Computed values

1. Sc2Ni2Zn [Immm]: DFT-PBEsol volume of the unit cell 153.2 Å³, number of formula units Z 2
2. CrNbLiB6 [P63/mmc]: DFT-r2SCAN conventional cell volume 149.2 Å³, number of formula units Z 2
3. ordered PdIn0.5Al0.5 [P63/mmc]: DFT-r2SCAN cell volume 135.0 Å³, number of atoms in the cell 8
4. CoSc2 [I4/mcm]: vdW-DF3-opt2 volume of the unit cell 216.5 Å³, number of formula units Z 4
5. BiIn2Pd6Sb [P-6m2]: MACE-MPA-0 (machine-learned potential) unit cell volume 200.9 Å³, number of atoms in the cell 10
6. ZnPdMgCa2 [Imm2]: DFT-PBEsol conventional cell volume 232.5 Å³, number of formula units Z 2
7. AgCuZnSnTe4 [Ama2]: DFT-PBEsol cell volume 944.9 Å³, number of formula units Z 4, volume per atom 29.53 Å³
8. CdMgSe2 [I-42d]: DFT-HSE06 cell volume V 441.3 Å³, number of formula units Z 4